DFT results

1. alpha-Li3AlH6: r2SCAN unit cell volume (hexagonal axes, Z = 6) 519.6 Å³
2. Ba5Se2I6 (C2/m): rev-vdW-DF2 unit cell volume (Z = 2) 1183 Å³, volume per atom 45.50 Å³
3. WHfS2Se2 (Pm): r²SCAN+D3(BJ) unit cell volume (Z = 2) 253.4 Å³
4. Ni2GeSi (P21): vdW-DF (remark: doubtful: it relaxed to a cell whose proportions differ from the given one's by over 8%) unit cell volume 109.3 Å³, number of formula units Z 2
5. beta-brass (CuZn): r²SCAN+rVV10 unit cell volume (Z = 1) 24.54 Å³
6. La2GeBr2 (P-3m1): HSE06+D3 unit cell volume (Z = 1) 169.9 Å³
7. C7H8As2O2 (Cc): HSE06+D3 unit cell volume (Z = 4) 831.8 Å³
8. CuAl2-type FeSn2: PET-OMat-S (machine-learned potential) unit cell volume 230.5 Å³, number of atoms in the cell 12